Mg<sub>4</sub>Ir<sub>7</sub>Ge<sub>6</sub> in Im-3m, No. 229; DFT (r2SCAN); volume of the conventional unit cell 530.1 Å³; number of atoms in the cell 34
WMoPt2 in P4/mmm; DFT (PBEsol); volume of the conventional unit cell 60.02 Å³; number of atoms in the cell 4; volume per atom 15.01 Å³
B19 NbPt; HSE12s; volume of the conventional unit cell 63.84 Å³; number of formula units Z 2
BeAg2SnTe4 in Ama2; DFT (r2SCAN); volume of the conventional unit cell 980.5 Å³; number of formula units Z 4; volume per atom 30.64 Å³
Sr<sub>2</sub>InTaO<sub>6</sub> in I4/m, No. 87; MACE-MPA-0 (machine-learned potential); volume of the conventional unit cell (Z = 2) 278.1 Å³
PdTeCl in C2/m, No. 12; r²SCAN+rVV10; volume of the conventional unit cell (Z = 4) 325.3 Å³; volume per atom 27.11 Å³
K<sub>3</sub>Ni<sub>5</sub>ZnAs<sub>6</sub> in Imm2, No. 44; r²SCAN+rVV10; volume of the conventional unit cell (Z = 2) 595.2 Å³
NaGaAl in P4/nmm, No. 129; DFT (r2SCAN); volume of the conventional unit cell 129.1 Å³; number of formula units Z 2
TlLa2CuW4O16 in P1; hybrid DFT (HSE06); volume of the conventional unit cell (24 atoms) 348.0 Å³
CsK<sub>2</sub>Au<sub>3</sub>Sb<sub>2</sub> in R-3m, No. 166; PET-OMat-S (machine-learned potential); volume of the conventional unit cell (hexagonal axes, 24 atoms) 814.3 Å³
TaPt<sub>3</sub> in P4/mmm, No. 123; PET-MAD-S 1.6 (machine-learned potential); volume of the conventional unit cell (Z = 1) 63.12 Å³; volume per atom 15.78 Å³
Ca<sub>3</sub>SeSiC<sub>2</sub> in Cmmm, No. 65; HISS; volume of the conventional unit cell (14 atoms) 352.9 Å³